Simulation summary

## V5SiC2 (I4/mcm)
r2SCAN meta-GGA results
bulk modulus K: 255 GPa

## La4Ir2Cu (C2/m)
r2SCAN meta-GGA results
energy width ΔE of the hyperbolic window: 0.00 eV
average interband dielectric loss factor ε″ over the 800–2500 nm band: 36

## GaB2NP2 (P3m1)
rSCAN results
effective mass of electrons: 0.24 m_e

## Ti4Ni3 (R-3)
r2SCAN meta-GGA results
magnetic moment: 0.00 μ_B/atom